DFT results

When a sheet of InGaS2 is calculated with HSE03, the computed lowest direct bandgap is 2.607 eV.